Calculated properties

DFT (PBEsol) gives rhombohedral CdK2Cs2P2 [#166] a lowest optical phonon at the zone centre (negative if imaginary) of 36.08 cm⁻¹. DFT (r2SCAN) predicts that monoclinic SnLuF7 [#14] has a shear modulus of 40 GPa and a Young's modulus of 97 GPa. r2SCAN and r2SCAN+rVV10 predicts that orthorhombic C3H4AgN3 [#33] has a refractive indices for light polarised (along a) of 1.826, a refractive indices for light polarised (along b) of 1.854 and a refractive indices for light polarised (along c) of 1.648. DFT (r2SCAN) predicts that monoclinic Ga3Au3Ca [#11] has an interband ε2 (3 eV) of 9.7 and an interband ε2 (5 eV) of 5.1. DFT (r2SCAN) gives C on B's site next to Mg on B's site in h-BN [P63/mmc] (remark: C_B–Mg_B(-2) has rearranged away from the named sites) a binding energy (positive if they attract) (C_B(-1) + Mg_B(-1) → C_B–Mg_B(-2)) of 0.96 eV. hybrid DFT (HSE06) predicts that triclinic MgFe3Cr2VP6O24 [#1] has a sizes of the largest moments within atomic spheres (Fe) of 4.03 μB, a sizes of the largest moments within atomic spheres (Cr) of 3.20 μB, a sizes of the largest moments within atomic spheres (V) of 1.50 μB and a sizes of the largest moments within atomic spheres (O) of 0.12 μB. DFT (r2SCAN) gives the 193Ir Mössbauer spectrum of orthorhombic Ir3Sr2 [#64] a mean isomer shift against Ir metal of 1.91 mm/s. SevenNet-l3i5 (machine-learned potential) predicts that tetragonal ReW3O12 [#107] (remark: doubtful) has an elastic constant C44 of 57.13 GPa, a Poisson's ratio (Hill average) of 0.286, a longitudinal speed of sound in a polycrystal of 7.510 km/s, a transverse speed of sound in a polycrystal of 4.112 km/s and an elastic Debye temperature of 563.4 K. DFT (r2SCAN) predicts that the Ta5Si3/Si(111) interface, with Zr segregated at the interface has an interface energy of 0.96 J/m². r2SCAN+rVV10 shifted to the HSE06 gap predicts that triclinic C17H18FeO [#1] has a refractive index at 589 nm (at 38° from c) of 1.73, a refractive index at 589 nm (at 31° from a) of 1.82 and a refractive index at 589 nm (at 43° from b) of 1.83. r2SCAN, Reuss's bound at 300 K gives triclinic aluminum vanadate [#2] a Reuss bulk modulus at 300 K by r2SCAN of 119.5 GPa. r2SCAN+U gives triclinic MgV4O20P4 [#2] a hole mass (at 19° from [11−1]) of 2.0 m_e, a hole mass (at 16° from a) of 2.4 m_e and a hole mass (at 4° from [111]) of 7.7 m_e. DFT (r2SCAN) predicts that rhombohedral ZnPdRu2Sc4 [#166] has a unscreened plasma energy of free electrons of 4.39 eV, a lowest plasmon of 12.91 eV, a plasmonic quality −ε1/ε2 at 633 nm of 0.17, a sunlight absorbed by an opaque piece of 41 %, a daylight through a 10 nm film of 34 % and a width of hyperbolic range of 0.00 eV. hybrid DFT (HSE06) gives orthorhombic Al2InAs3 [#44] a computed least direct gap of 1.89 eV, a density of 4.43 g/cm³ and an energy above competing phases of 6 meV/atom. r2SCAN+rVV10 gives rhombohedral Ag2SrNa2Sb2 [#166] a field gradient Vzz (Na) of -0.23 ×10²¹ V/m², a field gradient's asymmetry (Na) of 0.00, a quadrupole coupling size (Na) of 0.586 MHz, a highest NQR line (Na) of 0.293 MHz, a field gradient Vzz (Sr) of 0.51 ×10²¹ V/m² and a field gradient's asymmetry (Sr) of 0.00. r2SCAN+rVV10 gives LiTl2AgSe2 [Ibam] a mean Bader basin volume (Li) of 3.6 Å³, a mean Bader basin volume (Tl) of 30.2 Å³, a mean Bader basin volume (Ag) of 19.6 Å³ and a mean Bader basin volume (Se) of 31.0 Å³. hybrid DFT (HSE06) predicts that rhombohedral Al3NaRb2F12 [#166] has a computed least direct gap of 9.20 eV and a computed band gap with spin-orbit coupling of 9.13 eV. DFT (r2SCAN) predicts that cubic AuAgCuMg [#216] has a bulk modulus of 109 GPa. r2SCAN+rVV10 gives TeO3(10-11) [R-3c] on Ba2PCl(10-14) [R-3m] a work of separation of 5.53 J/m², a shortest distance across of 1.57 Å and an interface dipole of 4.10 eV. r2SCAN + SOC predicts that trigonal VRuCaO6 [#163] has a magnetic anisotropy constant of 0.92 MJ/m³ and a magnetic anisotropy energy of 0.63 meV per magnetic atom. DFT (r2SCAN) predicts that tetragonal BeZn4S5 [#119] has a mean linear thermal expansion (1300 K) of 8.7 ppm/K. hybrid DFT (HSE06) gives triclinic C13H13F3N2O4S [#2] a computed band gap of 3.72 eV. r2SCAN+rVV10 predicts that MgGeN2(100) [Pna21] on Pb3O4(100) [Pbam] has a work of separation of 1.31 J/m², a shortest distance across of 1.80 Å and an interface dipole of 0.62 eV. DFT (r2SCAN) gives rhombohedral NaSr3Be3B3O9F4 [#160] (at 300 kelvin) a frequency below which heat is carried in 100 nm grains (50%) of 63 cm-1 and a frequency below which heat is carried in 100 nm grains (90%) of 395 cm-1.